First-principles data

With r2SCAN, we obtain for tetragonal La2Ir3CuGa4 (P-4m2) (-2% (110) biaxial strain) (remark: doubtful) an energy relative to the unstrained cell of 2.087 meV/atom. Calculations on tetragonal silicon(IV) sulfide (I-42d) (+1.6% equibiaxial strain in (001), other strain components zero) with r2SCAN yield an energy relative to the unstrained cell of 1.734 meV/atom and a mean in-plane stress, positive in tension of 0.860 GPa. With PET-OMat-S (machine-learned potential), we obtain for tetragonal Ti2ZrVGe2 (P-4m2) (-1.5% (001) biaxial strain) an energy relative to the unstrained cell of 5.660 meV/atom and a mean in-plane stress, positive in tension of -3.652 GPa. Calculations on tetragonal HfNi2Si2 (I4/mmm) (+0.5% uniaxial deformation along [110]) with PET-OMAD-S (machine-learned potential) yield an energy relative to the unstrained cell of 0.149 meV/atom and a uniaxial stress, positive in tension of 0.705 GPa. Calculations on FeCo4Pt (P6/mmm) (+1.5% shear strain between [0001] and [11-20]) with EAM (force field) yield an energy relative to the unstrained cell of 0.264 meV/atom and a shear stress of 0.486 GPa. Calculations on zinc-blende ZnTe (+1.6% uniaxial deformation along [111]) with LDA yield an energy relative to the unstrained cell of 1.595 meV/atom and a uniaxial stress, positive in tension of 1.169 GPa. With MACE-MPA-0 (machine-learned potential), we obtain for tetragonal MoPdNi2Ge2 (P4mm) (shear strain of +1.8% between the [110] and [001] directions) an energy relative to the unstrained cell of 0.865 meV/atom and a shear stress of 1.121 GPa. With PBEsol, we obtain for rhombohedral Ge2STe (R3m) (+1.5% equibiaxial strain in (0001), other strain components zero) an energy relative to the unstrained cell of 4.053 meV/atom and a mean in-plane stress, positive in tension of 2.052 GPa. With LDA, we obtain for trigonal MgAl2GeO6 (P-3m1) (-2.4% (0001) biaxial strain) an energy relative to the unstrained cell of 16.22 meV/atom and a mean in-plane stress, positive in tension of -10.90 GPa. Calculations on rhombohedral Hg4ZnSeTe4 (R3m) (+1% uniaxial deformation along [0001]) with GAM (remark: doubtful: the differences between the cells may be largely numerical noise or rounding) yield an energy relative to the unstrained cell of 0.395 meV/atom. Calculations on post-perovskite CaPtO3 (shear strain of +0.75% between the [100] and [010] directions) with r2SCAN yield an energy relative to the unstrained cell of 0.186 meV/atom and a shear stress of 0.706 GPa. With SevenNet-0 (machine-learned potential), we obtain for cubic Mo15Co (Pm-3m) (+0.75% uniaxial deformation along [111]) an energy relative to the unstrained cell of 0.076 meV/atom and a uniaxial stress, positive in tension of 0.215 GPa. With LAK, we obtain for tetragonal AlGe2Sb (I-42d) (-0.8% (001) biaxial strain) an energy relative to the unstrained cell of 1.146 meV/atom and a mean in-plane stress, positive in tension of -0.836 GPa. Calculations on wurtzite boron monophosphide (P6_3mc) (+1.5% (10-10) biaxial strain) with TM yield an energy relative to the unstrained cell of 7.098 meV/atom and a mean in-plane stress, positive in tension of 6.569 GPa. Calculations on half-Heusler ZrNiGe (F-43m) (+3% equibiaxial strain in (001), other strain components zero) with PBEsol yield an energy relative to the unstrained cell of 30.18 meV/atom and a mean in-plane stress, positive in tension of 9.241 GPa. With SevenNet-l3i5 (machine-learned potential), we obtain for monoclinic Mo4WAl (C2/m) (-2% (001) biaxial strain) an energy relative to the unstrained cell of 10.75 meV/atom and a mean in-plane stress, positive in tension of -5.408 GPa. With GFN1-xTB (tight binding), we obtain for Pb6SSeTe4 (Cm) (-1% biaxial strain in the (100) plane) an energy relative to the unstrained cell of 3.819 meV/atom and a mean in-plane stress, positive in tension of -2.268 GPa. With PET-MAD-S 1.6 (machine-learned potential), we obtain for cubic Mg6SnSiNF (F-43m) (-2.4% uniaxial deformation along [111]) an energy relative to the unstrained cell of 3.440 meV/atom and a uniaxial stress, positive in tension of -2.872 GPa. With GFN1-xTB (tight binding), we obtain for zinc-blende SiGe (-0.5% uniaxial deformation along [110]) an energy relative to the unstrained cell of 0.122 meV/atom and a uniaxial stress, positive in tension of -0.541 GPa. Calculations on orthorhombic Cs2PtCl2Br2 (Pmm2) (-3% equibiaxial strain in (001), other strain components zero) with vdW-DF3-opt2 yield an energy relative to the unstrained cell of 8.116 meV/atom and a mean in-plane stress, positive in tension of -1.153 GPa. Calculations on orthorhombic PdNi3B2 (Fmm2) (+2% uniaxial deformation along [100]) with MACE-MPA-0 (machine-learned potential) yield an energy relative to the unstrained cell of 2.883 meV/atom and a uniaxial stress, positive in tension of 4.816 GPa. With PET-OMAD-S (machine-learned potential), we obtain for alpha-cristobalite germanium(IV) oxide (+0.75% uniaxial deformation along [100]) an energy relative to the unstrained cell of 0.092 meV/atom and a uniaxial stress, positive in tension of 0.282 GPa. With SevenNet-l3i5 (machine-learned potential), we obtain for BeZn3Te4 (P-4m2) (+1.2% biaxial strain in the (100) plane) an energy relative to the unstrained cell of 2.217 meV/atom and a mean in-plane stress, positive in tension of 1.050 GPa. Calculations on orthorhombic Ga3AlP2As2 (Fmm2) (shear strain of +1.8% between the [010] and [001] directions) with GFN1-xTB (tight binding) yield an energy relative to the unstrained cell of 0.917 meV/atom and a shear stress of 0.729 GPa.